Computed values

[HISS] Ba3SrCu4Sb4 [C2/m]: unit-cell volume = 686.5 Å³, number of atoms in the cell = 24, volume per atom = 28.60 Å³
[r²SCAN+U] Gd2Cu(SO4)2(TeO3)2 [P-1, no. 2]: unit-cell volume = 286.4 Å³, number of atoms in the cell = 21
[PET-OMat-S (machine-learned potential)] Al3InN4 [P63mc]: unit-cell volume = 189.0 Å³, number of formula units Z = 2
[r²SCAN+rVV10] Ni2PdCuIn2 [P-6m2, no. 187]: conventional cell volume (6 atoms) = 88.20 Å³